DFT results

With r²SCAN+rVV10, we obtain for lanthanum manganese gallium selenide (La3MnGaSe7) (No. 173) a splitting between the top valence band and the next same-spin band of 0.00 eV.